Calculated properties

formula, space group, theory, result
LiAgS, F-43m, DFT-HSE06, unit-cell volume (12 atoms) 214.9 Å³; volume per atom 17.91 Å³
In5GaAs2Sb4, "P3m1, trigonal", vdW-DF-cx, unit-cell volume 382.4 Å³; number of atoms in the cell 12; volume per atom 31.87 Å³
Fe2AsSe3, P21/c, DFT-r2SCAN, volume of the conventional unit cell (Z = 8) 781.0 Å³; volume per atom 16.27 Å³
Ba2AuN2, "C2/c, monoclinic", DFT-r2SCAN, cell volume 498.0 Å³; number of atoms in the cell 20
La10Sb3Te3, "P-62m, hexagonal", r²SCAN+rVV10, unit cell volume (Z = 1) 516.5 Å³
zirconium monotelluride, "P4/nmm, tetragonal", DFT-r2SCAN, unit cell volume (Z = 2) 105.6 Å³
potassium magnesium chloride, "Pm-3m, cubic", DFT-r2SCAN, cell volume (Z = 1) 122.6 Å³
Cu2BiSbS2H4, "Amm2, orthorhombic", DFT-PBEsol, unit cell volume (20 atoms) 314.2 Å³; volume per atom 15.71 Å³
KPd3P4, P6/mmm, DFT-r2SCAN, conventional cell volume (8 atoms) 176.8 Å³
Pr3S3I2Cl, "P-3, trigonal", DFT-PBE, conventional cell volume (Z = 2) 702.2 Å³
CaNi3In2, "P6/mmm, hexagonal", DFT-r2SCAN, cell volume V 105.5 Å³; number of formula units Z 1
Mg4Zn3In, "P4/mmm, tetragonal", DFT-HSE06, volume of the conventional unit cell (8 atoms) 155.5 Å³; volume per atom 19.44 Å³
Zr10Al6O, P-31m, PET-MAD-S 1.6 (machine-learned potential), unit cell volume (Z = 1) 331.5 Å³
LAO, "Imma, orthorhombic", rev-vdW-DF2, unit-cell volume (Z = 4) 221.4 Å³
Nb2FeIr5, "Amm2, orthorhombic", DFT-r2SCAN, volume of the unit cell 234.4 Å³; number of formula units Z 2; volume per atom 14.65 Å³
Ga2Te, "P41212, tetragonal", r²SCANh, cell volume V 703.9 Å³; number of formula units Z 8
ordered Hf0.5Zr0.5S2, "P-4m2, tetragonal", DFT-PBE, unit cell volume (6 atoms) 123.8 Å³; volume per atom 20.63 Å³
CuGaSi2P4, "Pc, monoclinic", DFT-r2SCAN, unit cell volume (16 atoms) 294.1 Å³
Ag2HgBi, "F-43m, cubic", PBE+D3(BJ), unit cell volume 353.5 Å³; number of atoms in the cell 16
Bi2CrPaO6, "P1, triclinic", r²SCAN+U, cell volume V (Z = 1) 168.2 Å³; volume per atom 16.82 Å³
KZnAs, "P63/mmc, hexagonal", DFT-PBEsol, cell volume 155.0 Å³; number of formula units Z 2
CuAu-ordered silver indium diselenide, -, DFT-PBEsol, conventional cell volume (Z = 1) 109.1 Å³; volume per atom 27.26 Å³
Bi4As2S3, "P-3m1, trigonal", r²SCAN+rVV10, cell volume V 243.8 Å³; number of formula units Z 1; volume per atom 27.09 Å³
HgGeN2, Pna21, DFT-HSE06, cell volume V 214.4 Å³; number of atoms in the cell 16; volume per atom 13.40 Å³